Computed values

We ran r²SCAN on SrNiGe2 (space group #63) and found that its room-temperature resistivity is 27.0 μΩ·cm. When Sr4GaBi4 (space group #137) is calculated with r2SCAN+rVV10, the elastic modulus c11 is 51.1 GPa, the elastic modulus c12 is 36.3 GPa, the elastic modulus c13 is 16.5 GPa, the elastic modulus c33 is 66.0 GPa, the elastic modulus c44 is 9.6 GPa and the elastic modulus c66 is 28.9 GPa. When Sc3Pd12Al (space group #123) is calculated with r²SCAN, the free-carrier plasma frequency is 3.90 eV, the rms band velocity at the Fermi level is 3.69 ×10⁵ m/s, the interconnect figure of merit ρλ is 14.1 ×10⁻¹⁶ Ω m², the smallest intraband plasma frequency is 3.25 eV, the largest intraband plasma frequency is 4.19 eV and the ρ × λ (best axis) is 12.4 ×10⁻¹⁶ Ω m². We ran r²SCAN on TlHF2 (space group R-3m) and found that its E_form is -1.81 eV/atom. We ran r²SCAN on PdP2O7 (space group #14) and found that its effective electron mass in the c direction is 0.51 m_0 and its me*[010] is 0.71 m_0. We ran HISS on δ-Pd2Al3 (space group P-3m1) and found that its mean density of states in a window of roughly ±0.4 eV centred on EF is 0.198 states/eV per atom. When CsSc2Br6 (space group #12) is calculated with r2SCAN+rVV10, the net magnetic moment μ is 0.00 Bohr magnetons per atom. We ran PET-MAD-S 1.6 (machine-learned potential) on LuHfZr2 (space group Cmmm) and found that its min. optical phonon freq. at Γ (imag. as negative) is 47.19 1/cm. When TiCo4Cu (space group F-43m) is calculated with PBEsol+SOC, the mean density of states in a window of roughly ±0.2 eV centred on EF is 1.340 states/eV per atom, the maximum local spin moment is 1.048 μ_B and the highest atom-resolved orbital moment mL in absolute value is 0.065 μ_B. When K4Tl2S5 (space group #2) is calculated with r2SCAN+rVV10, the hull distance is 4 meV atom⁻¹, the cohesive energy is 3.12 eV/atom, the crystallographic density Dx is 3.74 g/cm^3 and the ΔEf with SOC is -0.959 eV/atom. We ran r²SCAN on Sc6Sn2Sb (space group #189) and found that its mean net atomic charge of Sc from Bader analysis is 1.26 e, its mean net atomic charge of Sn from Bader analysis is -2.48 e and its mean net atomic charge of Sb from Bader analysis is -2.60 e. We ran r²SCAN on MgMn6Ge6 (space group #71) and found that its mean Bader atomic volume of magnesium is 6.2 Å^3, its mean Bader atomic volume of manganese is 12.1 Å^3 and its mean Bader atomic volume of germanium is 19.3 Å^3.